Calculated properties

| Crystal | Space group | Case | lab value | Theory | Result |
|---|---|---|---|---|---|
| La₁₄InSn | P4/mmm | - | - | DFT-r2SCAN | shear elastic modulus 20.2 GPa; E 49.3 GPa; Poisson's ratio (μ) 0.22; density ρ 6.46 g/cm^3; bulk modulus under hydrostatic loading 29.1 GPa; Ranganathan–Ostoja-Starzewski anisotropy index 0.74 |
| Rb₄PdP₂S₈ | P1̄ | - | - | r²SCAN+SOC | valence-band spin-splitting energy 0.00 meV; k-linear spin-splitting coefficient of the valence band 0.00 eV Å; conduction-band spin splitting 0.00 meV; conduction-band spin-splitting constant α 0.00 eV Å |
| nitrogen (N) | P6₃/mmc | -2% biaxial strain in the (0001) plane | - | r²SCAN+D3(BJ) | effective mass of electrons 1.57 m0 |
| Mg₆Zn₅Ga | Cmmm | - | - | DFT-r2SCAN | ε2^inter(0.5 eV) 119; ε2^inter(0.75 eV) 91; ε2^inter(1 eV) 59; ε2^inter(1.25 eV) 24; ε2^inter(1.5 eV) 13; ε2^inter(2 eV) 6.7 |
| (211)-oriented GaGe₁₄As surface | F4̄3m | - | - | DFT-r2SCAN | surface energy σ 1.00 J/m² |
| BaPdAs2 | Cmcm | (010) surface | - | DFT-r2SCAN | workfunction 3.96 eV |
| (0001)-oriented Ag₃VSe₃S surface | R3m | outermost layer 3 Ag, subsurface S, from the bulk band edges | - | DFT-HSE06 | surface electron affinity χ 4.98 eV |
| Mn₂SnS₆ | C2/m | - | - | r²SCAN+rVV10 | hole effective mass mh* harmonically averaged over directions 0.944 m0; max. atomic spin moment ms 3.160 μ_B |
| La(OH)Br₂ | P2₁/m | - | - | r²SCAN+rVV10 | occupation n_1s per H atom 0.3; barycentre of the filled part of the H 1s band referenced to the valence band edge Ev -5.46 eV; occupation n_4p per Br atom 5.4; barycentre of the filled part of the Br 4p band referenced to the valence band edge Ev -1.42 eV |
| YBiTe | P3m1 | - | - | r²SCAN+rVV10 | computed bandgap energy 0.00 eV |
| NaTl₂ | I4/mmm | - | - | DFT-r2SCAN | real part of the dielectric function at 633 nm -11; optical dielectric constant (imaginary part, 633 nm) 30 |
| Na₂LiMnF₆ | P2₁/c | - | - | r²SCAN+U | magnetic moment per atom 0.40 Bohr magnetons per atom |
| YNiF6 | P-1 | - | - | r²SCAN+U | E_hull 74 meV per atom; density ρ 4.02 g/cm^3 |
| MnNb₃O₈ | Cm | - | - | r²SCAN+U | occupation n_3d per Mn atom 5.1; barycentre of the filled part of the Mn 3d band referenced to the valence band edge Ev -3.94 eV; occupation n_4d per Nb atom 2.6; barycentre of the filled part of the Nb 4d band referenced to the valence band edge Ev -6.46 eV; occupation n_2p per O atom 4.9; barycentre of the filled part of the O 2p band referenced to the valence band edge Ev -5.66 eV |
| CuPt-ordered Ga2AsP | R3m | - | - | DFT-r2SCAN | E_hull 10 meV per atom; E_coh 3.46 eV/atom; density ρ 4.74 g/cm^3 |
| ilmenite-type lithium tantalate | - | - | LiTaO3 (R3c): band gap = 4.7 eV | DFT-HSE06 | computed bandgap energy 6.05 eV |